DFT results

compound; symmetry; case; method; remark; result
HfZrO4; Pc; pair made of substitutional Mg on the Hf site and substitutional W on the Hf site (MgHf–WHf), ordered alloy; HSE06; "some electrons of Mg_Hf–W_Hf(-5) may be the host's own; Mg_Hf–W_Hf(-5) may not be converged; some electrons of Mg_Hf–W_Hf(-6) may be the host's own; Mg_Hf–W_Hf(-6) may not be converged"; "charge-state transition level (−5/−6) referenced to the VBM 5.57 eV; charge-state transition level (−5/−6) under the CBM 0.02 eV"
orthorhombic TaAl; Cmmm; -; r2SCAN; -; "Ta 5d partial density of states at the Fermi level per eV per Ta atom 0.48; Al 3p partial density of states at the Fermi level per eV per Al atom 0.087"